First-principles data

At the r²SCAN+SOC level, Au4AgIn (C2/m) shows a conventional cell volume (Z = 2) of 215.0 Å³. At the PBEsol level, LiCuGa2S4 (I-4) shows a unit cell volume (16 atoms) of 301.6 Å³.